DFT results

| formula | symmetry | method | remark | magnetocrystalline anisotropy energy (positive for an easy axis) [meV/atom] | K_MCA (> 0 for an easy axis) [MJ/m³] |
|---|---|---|---|---|---|
| Ag2 Au5 V1 | #139 | DFT-LDA | doubtful | 0.243 | 2.424 |
| Fe3GaSn2 | P6/mmm | WC | not the ground state; doubtful: the k-mesh, or the interpolation on it, may be too coarse | 0.122 | 1.197 |